{"compound": "Ca2Au7Zn12", "space_group": "P-3", "method": "r2SCAN meta-GGA", "average net Bader charge per Ca atom [e]": 1.46, "average net Bader charge per Au atom [e]": -1.09, "average net Bader charge per Zn atom [e]": 0.39}
{"compound": "rhombohedral KV₄S₈ (0001)", "space_group": "#160", "method": "r2SCAN meta-GGA", "specific surface energy [J m⁻²]": 0.16}
{"compound": "orthorhombic Ti₄Ir₃Zn", "space_group": "#69", "method": "r2SCAN meta-GGA", "(ρλ)_max (worst transport axis) [×10⁻¹⁶ Ω m²]": 16.5}
{"compound": "tetragonal HfGeO₄", "space_group": "#141", "system": "at a temperature of 600 K", "method": "r2SCAN meta-GGA", "wavenumber below which vibrational modes carry 50% of the heat current [cm-1]": 78, "wavenumber below which vibrational modes carry 90% of the heat current [cm-1]": 263}
{"compound": "SrMgB2O5", "space_group": "P21/c", "method": "r2SCAN shifted to the HSE06 gap", "a-axis refractive index at 589 nm": 1.62, "index of refraction for b-polarized light (589 nm)": 1.68, "refractive index at 589 nm normal to the ab plane": 1.68}
{"compound": "orthorhombic HfScNb₂", "space_group": "#35", "method": "optB86b-vdW", "remark": "doubtful: it includes the strain energy of another functional's geometry", "formation energy per atom [eV/atom]": 0.12}
{"compound": "rhombohedral In₆O", "space_group": "#166", "method": "r2SCAN meta-GGA", "remark": "without LO-TO splitting", "ω_max(Γ) [cm-1]": 513}
{"compound": "monoclinic K₃YAc₂Te₆", "space_group": "#12", "method": "r2SCAN+rVV10", "minimum yttrium–tellurium bond distance d_min [Å]": 3.14, "minimum actinium–tellurium bond distance d_min [Å]": 3.32, "minimum potassium–tellurium bond distance d_min [Å]": 3.48}
{"compound": "InV4Se8", "space_group": "F-43m", "method": "r2SCAN+SOC", "V orbital magnetic moment (spin quantization axis along [1 −1 1]) [μ_B]": -0.017, "V orbital magnetic moment (spin quantization axis along [110]) [μ_B]": -0.021}
{"compound": "orthorhombic SrCaSn₂O₆", "space_group": "#31", "method": "r2SCAN+SOC", "electronic band gap at the r2SCAN+SOC level [eV]": 2.91}
{"compound": "Ag3P11", "space_group": "Cm", "method": "r2SCAN meta-GGA", "mean polar LO phonon energy [meV]": 21}
{"compound": "Ca8Rh3Pd2", "space_group": "Cmmm", "method": "r2SCAN meta-GGA", "volume [Å3/atom]": 25.7}